Computed values

r²SCAN+U gives Ag3CoF6 in Immm an energy separation between the two highest valence bands of 0.00 eV.

r²SCAN+rVV10 with HSE06 band edges gives In vacancy in ZnIn2Se2S2 in P1 (site 1a at 0.5 0.49 0.0) a number of unpaired electrons in the +3 charge state of 0.00, a number of unpaired electrons in the +2 charge state of 1, a number of unpaired electrons in the +1 charge state of 0.00, a number of unpaired electrons in the -1 charge state of 0.00, a number of unpaired electrons in the -2 charge state of 1 and a number of unpaired electrons in the -3 charge state of 0.00.

HSE03 gives Ta3Nb3Pt2 (10-10) in R32 (8.4 Å thick layer) an E_vac − E_F of 4.04 eV.

r²SCAN gives Ag2AuZn2 in Immm a 4d orbital population per Ag atom (occupied states) of 9.9, an occupied Ag 4d band center relative to the Fermi level of -5.10 eV, a 5d orbital population per Au atom (occupied states) of 9.8, an occupied Au 5d band center relative to the Fermi level of -4.80 eV, a 3d orbital population per Zn atom (occupied states) of 10 and an occupied Zn 3d band center relative to the Fermi level of -7.85 eV.

a learned potential gives a-SiTaAlON (21.8 at.% Si, 8.7 at.% Ta, 3 at.% Al, 59.1 at.% O and 7.3 at.% N) a ρ of 3.664 g/cm³, a number density n of 66.364 atoms/nm³ and a mean cationic coordination number of 4.258.

r²SCAN gives Ba2SrPt9 in R-3m a resistivity–mean free path product along the worst axis of 29.2 ×10⁻¹⁶ Ω m².

r²SCAN+rVV10 predicts that La7BiBr12 in R-3m has a color coordinate L* of 47, a CIELAB a* (+ red, − green) of 1, a b* coordinate in CIELAB colour space of -18 and a C* of 18.

HSE06+D3 gives Ga5Al3Te3Se5 in P3m1 an a-axis lattice constant of 3.876 Å, a lattice parameter c of 33.77 Å, a mass density of 4.563 g/cm³, a ⟨d_NN⟩ of 2.501 Å, a minimum first-shell distance around Te of 2.611 Å and a distance from Te to its farthest first-shell neighbor of 2.613 Å.